DFT results

[DFT-r2SCAN] YRuRh2C in P4/mmm, No. 123: average Bader volume of Y = 13.1 Å3, average Bader volume of Ru = 16.8 Å3, average Bader volume of Rh = 16.8 Å3, average Bader volume of C = 7.8 Å3
[r²SCAN+SOC] AgIn(SeO4)2 in C2/m, No. 12, positive charge carriers (holes) (remark: The undoped crystal's own electrons and holes change the coefficient by 10 μV/K or more up to 10¹⁸ per cm³ at 900 K, and the second set's often at heavier doping and lower temperature too. Those values hang on the gap, and on giving electrons and holes the same relaxation time. r2SCAN usually makes a gap too narrow. HSE06 gives these bands a gap of 2.76 eV; The holes are so heavy that they may hop rather than move in bands, which the calculation assumes): Seebeck coefficient at 600 K and a carrier concentration of 1e+18 cm⁻³ = 794 uV/K, Seebeck coefficient at 600 K and a carrier concentration of 1e+19 cm⁻³ = 596 uV/K, Seebeck coefficient at 600 K and a carrier concentration of 1e+20 cm⁻³ = 397 uV/K, Seebeck coefficient at 600 K and a carrier concentration of 1e+21 cm⁻³ = 195 uV/K